DFT results

According to r2SCAN+rVV10, CsBaTaSe$_{4}$ in P2$_{1}$/m, monoclinic has a ΔE$_{hull}$ of 0.0 meV/atom, an energy of cohesion of 4.72 eV/atom, a density ρ of 5.20 g/cm^3 and a formation energy per atom including spin-orbit coupling of -1.559 eV/atom.